Calculated properties

crystal; space group; functional; result
orthorhombic Cu1 O2 Pd1; Pmna, orthorhombic; r2SCAN+U+rVV10; unit cell volume (8 atoms) 91.76 Å³
monoclinic Ca3 Rh1 Sr1; Pm, monoclinic; DFT-r2SCAN; "unit cell volume (10 atoms) 351.4 Å³; volume per atom 35.14 Å³"
niobium germanium carbide MAX phase; -; DFT-r2SCAN; "unit cell volume 114.8 Å³; number of formula units Z 2; volume per atom 14.35 Å³"
Ti4Ru2NiAl9; P4mm; PET-OMat-S (machine-learned potential); "unit cell volume (16 atoms) 239.9 Å³; volume per atom 14.99 Å³"
CrTiNbO6; P42nm; r2SCAN+U; unit cell volume (Z = 2) 193.1 Å³
orthorhombic P1 Pd5 Zn2; Pbam, orthorhombic; DFT-r2SCAN; unit cell volume (16 atoms) 228.2 Å³
monoclinic Ba2 Cd4 Ge1 O14 Si3; Pm, monoclinic; DFT-PBEsol; "unit cell volume 384.8 Å³; number of formula units Z 1; volume per atom 16.03 Å³"
W3Se4S2; Cmcm; HSE06+D3; unit cell volume (Z = 4) 657.0 Å³
TaSi2Ge3; P3m1; DFT-PBEsol; unit cell volume (Z = 1) 134.1 Å³
tetragonal O1 Sb1 Ta1 Y1; P4/nmm, tetragonal; DFT-r2SCAN; "unit cell volume (Z = 2) 157.7 Å³; volume per atom 19.71 Å³"
orthorhombic In4 N1 P2 Sb1; Pmm2, orthorhombic; DFT-HSE06; unit cell volume (Z = 1) 196.2 Å³
orthorhombic Mg1 S1 Te3 Zn3; Pmm2, orthorhombic; PET-OMAD-S (machine-learned potential); unit cell volume (8 atoms) 213.6 Å³
rhombohedral Ni₃C (nickel carbide); R3̄c, rhombohedral; DFT-PBEsol; "unit cell volume (hexagonal axes) 228.0 Å³; number of atoms in the cell 24"
tetragonal Ca1 F1 Hg5 Tl1; P4/nmm, tetragonal; r2SCAN+rVV10; "unit cell volume 367.2 Å³; number of atoms in the cell 16"
pyrite-type osmium dioxide; -; DFT-r2SCAN; unit cell volume (12 atoms) 116.2 Å³
tetragonal Gd1 Ru1 Si1; P4/nmm, tetragonal; DFT-r2SCAN; "unit cell volume (Z = 2) 117.7 Å³; volume per atom 19.61 Å³"
sylvanite (AgAuTe₄); -; AM05; "unit cell volume 327.5 Å³; number of formula units Z 2; volume per atom 27.29 Å³"
tetragonal Co1 In6 La1; P4/mmm, tetragonal; rev-vdW-DF2; "unit cell volume 194.4 Å³; number of atoms in the cell 8; volume per atom 24.30 Å³"
Y3SiN; Pm-3m; DFT-PBEsol; "unit cell volume (Z = 1) 100.1 Å³; volume per atom 20.01 Å³"
monoclinic Mo2 Re1 S4 Se2; Cm, monoclinic; rev-vdW-DF2; unit cell volume (18 atoms) 334.4 Å³
tetragonal O1 Pb2 Se1; P4/nmm, tetragonal; BEEF-vdW; "unit cell volume 209.7 Å³; number of atoms in the cell 8; volume per atom 26.21 Å³"
Y2Ni2Sn; Immm; DFT-r2SCAN; "unit cell volume 198.4 Å³; number of atoms in the cell 10"
tetragonal La2 O2 Pt1; I4/mmm, tetragonal; AM05; "unit cell volume 195.3 Å³; number of atoms in the cell 10"
monoclinic Al2 K1 Rb1 Te4; P2/m, monoclinic; DFT-r2SCAN; "unit cell volume 299.2 Å³; number of formula units Z 1"
monoclinic Ga1 In2 Mg2 Ru1; C2/m, monoclinic; DFT-HSE06; "unit cell volume 234.3 Å³; number of formula units Z 2"
Heusler Ru₂MnGa; -; DFT-PBEsol; "unit cell volume 206.9 Å³; number of atoms in the cell 16"
triclinic F7 Li1 O3 V3; P1, triclinic; r2SCAN+U; "unit cell volume 334.3 Å³; number of atoms in the cell 28"
tetragonal As1 Ca3 Na1 Se3 Zn1; P4/nmm, tetragonal; r2SCAN+rVV10; "unit cell volume 429.1 Å³; number of formula units Z 2"
CeEu4S5; I4/mmm; DFT-r2SCAN; "unit cell volume 500.4 Å³; number of formula units Z 2"
rhombohedral Al3 Ir3 Si1; R3̄m, rhombohedral; DFT-r2SCAN; unit cell volume (hexagonal axes, Z = 3) 307.7 Å³
tetragonal Pt2 Ta1; I4/mmm, tetragonal; MACE-MPA-0 (machine-learned potential); "unit cell volume 98.90 Å³; number of atoms in the cell 6"
trigonal Ba1 O1 Te1 Zn1; P3m1, trigonal; DFT-HSE06; unit cell volume (4 atoms) 103.3 Å³